Calculated properties

Compound  Space group  Case  Method  Remark  Result
baddeleyite (ZrO₂)  -  Fᵢ-Ca_Zr complex  HSE  Ca_Zr–F_i(-1) can rearrange into a lower defect; the host may rearrange around Ca_Zr–F_i(-1); Ca_Zr–F_i can rearrange into a lower defect; the host may rearrange around Ca_Zr(0); F_i can rearrange into a lower defect  E_bind (Ca_Zr[0] + Fᵢ[-] -> (Ca_Zr-Fᵢ)[-], positive = bound) 1.80 eV
β-Ga₂O₃  C2/m, no. 12  Ti_Ga-N_O complex  PBE0  N_O–Ti_Ga(+4) may not be converged  E_bind (N_O[3+] + Ti_Ga[+] -> (N_O-Ti_Ga)[4+], positive = bound) -1.40 eV
zircon (ZrSiO₄)  -  Hᵢ-F_O complex  HSE  the host may rearrange around F_O(-1)  E_bind (Fermi level at the host's own trapped electron's level, positive = bound) -0.07 eV
A-type La₂O₃  -  Zr_La-N_O complex  HSE  the host may rearrange around N_O(+2)  E_bind (N_O[2+] + Zr_La[+] -> (N_O-Zr_La)[3+], positive = bound) 0.57 eV
HfZrO₄  Pc, no. 7  Y_Zr-Ga_Hf complex, chemically ordered alloy  HSE  Ga_Hf–Y_Zr(-4) can rearrange into a lower defect; some electrons of Ga_Hf–Y_Zr(-4) may be the host's own; the host may rearrange around Ga_Hf–Y_Zr(-4); some electrons of Ga_Hf(-3) may be the host's own; the host may rearrange around Ga_Hf(-3)  E_bind (Fermi level at the conduction band minimum, positive = bound) -0.39 eV
Si₂N₂O  Cmc2₁, no. 36  C_N-B_Si complex  PBE0  B_Si–C_N(+2) has rearranged away from the named sites; the host may rearrange around B_Si–C_N(+2); B_Si–C_N can rearrange into a lower defect  E_bind (B_Si[+] + C_N[+] -> (B_Si-C_N)[2+], positive = bound) 2.40 eV
zinc blende GaAs  -  V_As-O_As complex  HSE  the host may rearrange around O_As–v_As(+2); O_As–v_As can rearrange into a lower defect; v_As can rearrange into a lower defect  E_bind (O_As[+] + V_As[+] -> (O_As-V_As)[2+], positive = bound) 0.40 eV
zircon-type HfSiO₄  -  La_Hf-B_Si complex  HSE  -  E_bind (B_Si[+] + La_Hf[-] -> (B_Si-La_Hf)[0], positive = bound) 1.58 eV; E_bind (B_Si[0] + La_Hf[-] -> (B_Si-La_Hf)[-], positive = bound) 0.61 eV; E_bind (B_Si[-] + La_Hf[-] -> (B_Si-La_Hf)[2-], positive = bound) -0.08 eV